Calculated properties

Crystal & Symmetry & Method & V$_{zz}$(La) [×10²¹ V/m²] & Asymmetry parameter η of the La EFG tensor & Absolute value of the nuclear quadrupole coupling constant of lanthanum [MHz] & La NQR frequency ν$_{NQR}$ (highest line) [MHz] \\
\hline
La$_2$Zn$_{17}$ & R$\bar{3}$m, #166 & r²SCAN & -1.94 & 0.00 & 9.68 & 2.07 \\